First-principles data

With r2SCAN+rVV10, we obtain for IrNaRb2Br6 (space group P-3m1, trigonal) a shear modulus of 5.3 GPa, a Young's modulus of 13.9 GPa, a Poisson ratio of 0.31, a density of 4.57 g/cm³, a hydrostatic bulk modulus of 11.4 GPa and a universal anisotropy index of 8.1.
Calculations on TiMn2Se6 (space group C2/m, monoclinic) with r2SCAN+rVV10 yield a shear modulus of 17.3 GPa, a Young's modulus of 44.1 GPa, a Poisson ratio of 0.28, a density of 5.32 g/cm³, a hydrostatic bulk modulus of 28.8 GPa and a universal anisotropy index of 6.3.
With r2SCAN+rVV10, we obtain for ordered Zr0.75Ti0.25O2 (space group P2_1/c, monoclinic) a shear modulus of 81.1 GPa and a Young's modulus of 215 GPa.
With r2SCAN+rVV10, we obtain for C2H10Br2N4OS2 (space group P2/c, monoclinic) a shear modulus of 5.1 GPa, a Young's modulus of 13.8 GPa, a Poisson ratio of 0.35, a density of 2.14 g/cm³, a hydrostatic bulk modulus of 13.6 GPa and a universal anisotropy index of 4.0.
Calculations on ordered Sc3Ga0.5Al0.5 (space group P4/mmm, tetragonal) with DFT-r2SCAN yield a shear modulus of 45.0 GPa, a Young's modulus of 110 GPa, a Poisson ratio of 0.22, a density of 3.53 g/cm³, a hydrostatic bulk modulus of 65.5 GPa and a universal anisotropy index of 0.14.
Calculations on SnIn3La12 (space group P4/mmm, tetragonal) with DFT-r2SCAN yield a shear modulus of 23.0 GPa, a Young's modulus of 57.3 GPa, a Poisson ratio of 0.24, a density of 6.77 g/cm³, a hydrostatic bulk modulus of 37.3 GPa and a universal anisotropy index of 0.25.
Calculations on InHf2N (space group P6_3/mmc, hexagonal) with DFT-r2SCAN yield a shear modulus of 97 GPa and a Young's modulus of 241 GPa.
Calculations on SrZrSe3 (space group Pnma) with r2SCAN+rVV10 yield a shear modulus of 29 GPa and a Young's modulus of 74 GPa.